Calculated properties

Formula	Space group	Theory	Remark	Result
α-MoSi2	I4/mmm	r²SCAN	-	unit cell volume 80.16 Å³; number of formula units Z 2
CdPbSeTe	P3m1, no. 156	PET-OMat-S+D3(BJ) (machine-learned potential)	-	unit cell volume 266.2 Å³; number of formula units Z 2; volume per atom 33.27 Å³
Hf$_{2}$TiCoV$_{4}$Ge$_{4}$	Amm2, no. 38	SG4	-	unit cell volume (Z = 2) 365.2 Å³; volume per atom 15.22 Å³
BaGa$_{2}$Te$_{4}$	Cccm, no. 66	LDA	-	unit cell volume 914.2 Å³; number of formula units Z 4
NbRuCo$_{2}$	I4/mmm, no. 139	SevenNet-0 (machine-learned potential)	doubtful: it relaxed to a cell whose proportions differ from the given one's by over 8%	unit cell volume 103.7 Å³; number of atoms in the cell 8
Sr$_{2}$PtAmO$_{6}$	P2$_{1}$/c, no. 14	r²SCAN	-	unit cell volume 279.0 Å³; number of atoms in the cell 20
Mo$_{2}$O$_{3}$F	Cmcm, no. 63	r2SCAN+U	-	unit cell volume 294.2 Å³; number of formula units Z 4; volume per atom 12.26 Å³
Bi$_{3}$InTa$_{4}$O$_{16}$	P2, no. 3	HSE06	-	unit cell volume (Z = 1) 324.2 Å³; volume per atom 13.51 Å³
TaNb2Ge2	P4/mbm	PBEsol	-	unit cell volume 163.1 Å³; number of atoms in the cell 10
W3MoSi8	P4/mmm	PBEsol	-	unit cell volume (12 atoms) 160.1 Å³
CoPtCu$_{2}$	P4mm, no. 99	PBEsol	-	unit cell volume (4 atoms) 48.63 Å³
PtPdTe$_{4}$	P2$_{1}$/c, no. 14	PBEsol	-	unit cell volume (Z = 2) 285.4 Å³
HfLi$_{3}$AuHg	P3m1, no. 156	HISS	-	unit cell volume (Z = 1) 111.5 Å³
Ta$_{2}$Nb	P4/nmm, no. 129	r²SCAN	-	unit cell volume (6 atoms) 108.3 Å³; volume per atom 18.05 Å³
In$_{3}$AlSb$_{4}$	Amm2, no. 38	PET-OMat-S (machine-learned potential)	-	unit cell volume 558.2 Å³; number of formula units Z 2; volume per atom 34.89 Å³
In$_{4}$GaP$_{3}$Sb$_{2}$	R3m, no. 160	PBEsol	-	unit cell volume (hexagonal axes) 835.0 Å³; number of formula units Z 3; volume per atom 27.83 Å³
Cu$_{2}$HgSiTeS$_{3}$	Cm, no. 8	r2SCAN+rVV10	-	unit cell volume 335.4 Å³; number of formula units Z 2; volume per atom 20.96 Å³
Y$_{3}$PdZn$_{3}$Si$_{2}$	P$\bar{6}$2m, no. 189	r²SCAN	-	unit cell volume (Z = 1) 172.6 Å³
Ag3SbSe2S2	C2	r2SCAN+rVV10	-	unit cell volume 388.8 Å³; number of atoms in the cell 16
NaSbP$_{2}$Se$_{6}$	P2$_{1}$, no. 4	r²SCAN	-	unit cell volume 537.2 Å³; number of formula units Z 2; volume per atom 26.86 Å³
Ba$_{2}$SrMg$_{6}$N$_{6}$	P$\bar{3}$1m, no. 162	PET-OMat-S+D3(BJ) (machine-learned potential)	-	unit cell volume (15 atoms) 229.0 Å³
Si2Ge3C7	Cm	r²SCAN	-	unit cell volume 277.9 Å³; number of formula units Z 2; volume per atom 11.58 Å³
InAlSiO$_{4}$	Pna2$_{1}$, no. 33	r²SCAN	-	unit cell volume 425.0 Å³; number of atoms in the cell 28; volume per atom 15.18 Å³
FeCo$_{2}$Ni	P4mm, no. 99	PET-OMat-S (machine-learned potential)	-	unit cell volume (Z = 1) 44.12 Å³